Simulation summary

We ran r²SCAN on tetragonal LaY₂Ag (P4mm, No. 99) and found that its net magnetic moment is 0.00 μB per atom.
We ran r²SCAN on trigonal LaGeTaO₆ (P312, No. 149) and found that its net magnetic moment is 0.00 μB per atom.
We ran HSE06 on monoclinic RbBiCrI₆ (C2, No. 5) and found that its sizes of the largest moments within atomic spheres (Cr) is 3.71 μB.
We ran r²SCAN on cubic CoPd₆Cu (Fm3̄m, No. 225) and found that its unscreened plasma energy of free electrons is 5.90 eV, its lowest plasmon is 7.70 eV, its plasmonic quality −ε1/ε2 at 633 nm is 0.78, its sunlight absorbed by an opaque piece is 27 %, its daylight through a 10 nm film is 24 % and its mean interband ε2 from 800 to 2500 nm is 49.